DFT results

Boltzmann equation in r2SCAN+U gives CuBe4CoO6 (R3m) a wave-like tunneling fraction of the lattice thermal conductivity at 300 K from the Boltzmann transport equation with r2SCAN+U of 0.13 %, a κ_L,max/κ_L,min at 300 K from the r²SCAN+U phonon BTE of 4.87, a r2SCAN+U BTE phonon thermal conductivity κ_ph in the direction of poorest heat conduction at 300 K of 32.33 W m⁻¹ K⁻¹, a mean relative phonon linewidth at 300 K (BTE, r2SCAN+U) of 0.30 % and an average lattice thermal conductivity at 300 K (r2SCAN+U) of 115.7 W m⁻¹ K⁻¹.